Computed values

- zirconium diselenide (space group R3̄m): SCAN+rVV10 unit cell volume (hexagonal axes, 9 atoms) 238.5 Å³
- rhombohedral cadmium uranate: r²SCAN unit cell volume (hexagonal axes) 226.4 Å³, number of atoms in the cell 18
- Sc3Zn2Al (space group P-3m1): PET-MAD-S 1.6 (machine-learned potential) unit cell volume (6 atoms) 112.9 Å³
- Ga₄PtBa₄ (space group P4₂/nmc): r²SCAN unit cell volume (Z = 2) 585.9 Å³
- ordered Hf₀.₅Ti₀.₅O₂ (space group I4̄m2): r²SCAN unit cell volume (12 atoms) 152.5 Å³
- Sn₄CdZnSr₄O₂S₁₂ (space group P4̄): HSE06 unit cell volume 616.7 Å³, number of formula units Z 1, volume per atom 25.69 Å³
- In₄P₃Cl₃ (space group P1̄): PBE+D3(BJ) unit cell volume (Z = 1) 245.4 Å³, volume per atom 24.54 Å³
- Ga₆P₄SbAs (space group Cm): PBEsol unit cell volume 521.8 Å³, number of formula units Z 2, volume per atom 21.74 Å³
- strontium diboride (space group P6/mmm): r²SCAN unit cell volume (3 atoms) 41.94 Å³
- CuPt₁₂Fe₃ (space group P4/mmm): HSE06 (remark: not the ground state) unit cell volume (16 atoms) 234.4 Å³, volume per atom 14.65 Å³
- Cu₂GeS₂Te (space group Cm): MACE-MPA-0 (machine-learned potential) unit cell volume (Z = 2) 258.1 Å³
- Hf₆N (space group P3̄1c): r²SCAN unit cell volume (14 atoms) 274.1 Å³
- ZnCu₂O₄ (space group P2/c): r²SCAN unit cell volume 154.8 Å³, number of atoms in the cell 14
- SnPbSTe (space group P2/m): PET-OMat-S (machine-learned potential) unit cell volume 239.3 Å³, number of formula units Z 2
- SrCdW2O8 (space group I-4): GAM unit cell volume (Z = 2) 346.5 Å³, volume per atom 14.44 Å³
- Li2PbZnO4 (space group I-4): r²SCAN unit cell volume 196.6 Å³, number of formula units Z 2, volume per atom 12.29 Å³
- double perovskite strontium aluminum tantalate: PBEsol unit cell volume 468.8 Å³, number of formula units Z 4
- Hg₂Cs₂Br₂I₃Cl (space group Pm): GAM unit cell volume 489.0 Å³, number of atoms in the cell 10
- AlCsOS (space group Pmm2): PBE unit cell volume (4 atoms) 91.95 Å³, volume per atom 22.99 Å³
- Sn2Si3Ge5 (space group I-4m2): PBEsol unit cell volume (20 atoms) 478.6 Å³
- MoO₃·H₂O (space group Cm): r2SCAN+D4 unit cell volume 152.5 Å³, number of formula units Z 2
- hexagonal BaTiO3 (space group P63/mmc): HSE06 unit cell volume 392.4 Å³, number of atoms in the cell 30, volume per atom 13.08 Å³
- ordered GaTe₀.₂₅Se₀.₇₅ (space group P3̄m1): r2SCAN+D3(BJ) unit cell volume 415.4 Å³, number of atoms in the cell 16, volume per atom 25.96 Å³
- Mo₂V₃ (space group R3̄m): HSE06 unit cell volume (hexagonal axes) 208.7 Å³, number of formula units Z 3
- SnZnCdO₄ (space group Pmc2₁): PBE+D3(BJ) (remark: doubtful: it relaxed to a cell whose proportions differ from the given one's by over 8%) unit cell volume (Z = 2) 170.1 Å³
- CoMoAs2 (space group P63/mmc): r²SCAN unit cell volume 118.5 Å³, number of formula units Z 2
- Hf3TiP4 (space group P3m1): r²SCAN unit cell volume 138.9 Å³, number of formula units Z 1, volume per atom 17.37 Å³
- NbCrBa₂S₅O (space group I4mm): PBEsol (remark: not the ground state) unit cell volume 399.9 Å³, number of formula units Z 2
- wurtzite H₄NF: r²SCAN unit cell volume (12 atoms) 121.7 Å³, volume per atom 10.14 Å³
- ZrHfSe₄ (space group I4̄m2): PBEsol unit cell volume 303.2 Å³, number of formula units Z 2, volume per atom 25.27 Å³
- tetrachloromethane (space group I4̄2m): r2SCAN+rVV10 unit cell volume (10 atoms) 243.9 Å³
- chalcopyrite CuBS₂: r2SCAN+D3(BJ) unit cell volume 221.6 Å³, number of formula units Z 4, volume per atom 13.85 Å³